MgSiO3 (Pbca), substitutional N impurity at the O site (N_O), 8c site at fractional coordinates (0.17, 0.2, 0.72), growth optimized for forming this defect by r2SCAN with HSE06 band edges (remark: further charges may be stable) → defect formation energy E^f for a mid-gap Fermi level 1.70 eV
CdAlSbTe (R3m), C on Sb's site, in the growth that favours it most by r2SCAN+rVV10 with HSE06 band edges → defect formation energy E^f for a mid-gap Fermi level 2.33 eV
Ba3(VO)2(PO4)4 (P-1), K on Ba's site, site 2i at 0.42 0.79 0.41, in equilibrium with the phases into which the crystal would decompose by r2SCAN with HSE06 band edges (remark: further charges may be stable) → defect formation energy E^f for a mid-gap Fermi level 1.00 eV
Ag4Hg3Sn2Se9 (P1), vacant Se site (Va_Se), Wyckoff 1a (-0.04, 0.34, 0.41), at the chemical potential limit that most favors the defect by r2SCAN+rVV10 with HSE06 band edges (remark: further charges may be stable) → defect formation energy E^f for a mid-gap Fermi level 0.21 eV
BaAl4S7 (Pmn21), Al on the S site (Al_S), 4b (0.25 0.17 0.03), allowed μi giving the lowest defect E_form by r2SCAN with HSE06 band edges (remark: further charges may be stable) → defect formation energy E^f for a mid-gap Fermi level 2.80 eV
chalcopyrite InAlAs2 (I-42d), Ho on In's site, in the growth that favours it most by r2SCAN+rVV10 with HSE06 band edges → defect formation energy E^f for a mid-gap Fermi level 1.72 eV
MgZnSe2 (Pna21), Mg self-interstitial (Mg_i), in the growth environment that most promotes this defect by r2SCAN+rVV10 with HSE06 band edges (remark: further charges may be stable) → defect formation energy E^f for a mid-gap Fermi level 1.57 eV
rhombohedral AlF3, Ta at an interstitial site (Ta_i), in the growth environment that most promotes this defect by r2SCAN with HSE06 band edges → defect formation energy E^f for a mid-gap Fermi level 6.12 eV
TiSi2O6 (C2/c), Si on the Ti site (Si_Ti), in the growth environment that most promotes this defect by r2SCAN with HSE06 band edges → defect formation energy E^f for a mid-gap Fermi level 1.37 eV
YAlO3 (Pnma), Zr on Y's site, in the growth that favours it most by r2SCAN with HSE06 band edges → defect formation energy E^f for a mid-gap Fermi level 0.22 eV
β-GeS2 (P21/c), S self-interstitial (S_i), in the growth environment that most promotes this defect by r2SCAN+rVV10 with HSE06 band edges → defect formation energy E^f for a mid-gap Fermi level 0.63 eV
K2SrP4O12 (I-4), H at an interstitial site (H_i), in the growth environment that most promotes this defect by r2SCAN with HSE06 band edges → defect formation energy E^f for a mid-gap Fermi level 1.41 eV
Na2PdP2O7 (C2/c), H at an interstitial site (H_i), in the growth environment that most promotes this defect by r2SCAN with HSE06 band edges → defect formation energy E^f for a mid-gap Fermi level 1.41 eV
AgHg2AlS4 (I-42m), Al on the Hg site (Al_Hg), in the growth environment that most promotes this defect by r2SCAN with HSE06 band edges → defect formation energy E^f for a mid-gap Fermi level -0.29 eV
Bi2TeS2 (R3m), substitutional F impurity at the Te site (F_Te), in the growth environment that most promotes this defect by r2SCAN+rVV10 with HSE06 band edges → defect formation energy E^f for a mid-gap Fermi level 0.40 eV
Na2LuMoO4(PO4) (Ibca), Na on the Lu site (Na_Lu), in the growth environment that most promotes this defect by r2SCAN with HSE06 band edges (remark: further charges may be stable) → defect formation energy E^f for a mid-gap Fermi level 0.81 eV
Ga3AlN4 (P-43m), Al on the Ga site (Al_Ga), in the growth environment that most promotes this defect by r2SCAN with HSE06 band edges → defect formation energy E^f for a mid-gap Fermi level -0.03 eV
β-InSe (P63/mmc), vacant Se site (Va_Se), in the growth environment that most promotes this defect by r2SCAN+rVV10 with HSE06 band edges → defect formation energy E^f for a mid-gap Fermi level 1.27 eV
SrZnPF (P4/nmm), Pr on Sr's site, in the growth that favours it most by r2SCAN with HSE06 band edges (remark: further charges may be stable) → defect formation energy E^f for a mid-gap Fermi level 0.05 eV
BiAsO4 (P21/c), Cl on O's site, site 4e at 0.16 0.5 0.24, in the growth that favours it most by r2SCAN with HSE06 band edges → defect formation energy E^f for a mid-gap Fermi level 1.54 eV
Cu10Te4S13 (Cm), substitutional N impurity at the S site (N_S), Wyckoff 2a (0.96, 0, 0.22), at the chemical potential limit that most favors the defect by r2SCAN with HSE06 band edges (remark: further charges may be stable) → defect formation energy E^f for a mid-gap Fermi level 3.27 eV
MgZn3Se4 (I-42m), Zn self-interstitial (Zn_i), in the growth environment that most promotes this defect by r2SCAN with HSE06 band edges (remark: further charges may be stable) → defect formation energy E^f for a mid-gap Fermi level 1.49 eV
Mo2Se3S (P3m1), S on the Mo site (S_Mo), Wyckoff 1a (0, 0, 0), at the chemical potential limit that most favors the defect by r2SCAN+rVV10 with HSE06 band edges (remark: further charges may be stable) → defect formation energy E^f for a mid-gap Fermi level 3.60 eV
Si2SeS3 (Cm), substitutional P impurity at the Si site (P_Si), in the growth environment that most promotes this defect by r2SCAN+rVV10 with HSE06 band edges → defect formation energy E^f for a mid-gap Fermi level 1.32 eV
B-Ta2O5 (C2/c), Ge on Ta's site, in the growth that favours it most by r2SCAN with HSE06 band edges → defect formation energy E^f for a mid-gap Fermi level 1.03 eV
LiCuCO3 (P21/c), substitutional F impurity at the O site (F_O), Wyck. 4e, frac. coords 0.15 0.24 0.45, defect's lowest-energy growth limit by r2SCAN with HSE06 band edges → defect formation energy E^f for a mid-gap Fermi level 1.88 eV
CuPt2S4 (P2/m), vacant Cu site (Va_Cu), in the growth environment that most promotes this defect by r2SCAN with HSE06 band edges → defect formation energy E^f for a mid-gap Fermi level 0.83 eV
MgMo3S4 (P-1), vacant S site (Va_S), 2i site, fractional coordinates 0.4, 0.21, 0.14, growth regime where this defect forms most readily by r2SCAN with HSE06 band edges → defect formation energy E^f for a mid-gap Fermi level 1.89 eV
Sr4BiI5 (C2/m), substitutional Li impurity at the Sr site (Li_Sr), 4i site, fractional coordinates 0.5, 0, 0.76, growth regime where this defect forms most readily by r2SCAN+rVV10 with HSE06 band edges (remark: further charges may be stable) → defect formation energy E^f for a mid-gap Fermi level 0.54 eV
LaSbO4 (P21/c), substitutional Eu impurity at the La site (Eu_La), in the growth environment that most promotes this defect by r2SCAN with HSE06 band edges → defect formation energy E^f for a mid-gap Fermi level 0.28 eV
Sr2O(CN2) (R-3m), substitutional La impurity at the Sr site (La_Sr), in the growth environment that most promotes this defect by r2SCAN with HSE06 band edges (remark: further charges may be stable) → defect formation energy E^f for a mid-gap Fermi level -0.33 eV
BaSi7P10 (P1), Si on the P site (Si_P), Wyckoff 1a (0.92, 0.64, 0.17), at the chemical potential limit that most favors the defect by r2SCAN with HSE06 band edges (remark: further charges may be stable) → defect formation energy E^f for a mid-gap Fermi level 0.91 eV